{"formula": "AuPbCl3", "sg": "#6", "xc": "DFT (r2SCAN)", "Au-site bond length averaged over the 5 nearest neighbours [angstrom]": 3.114}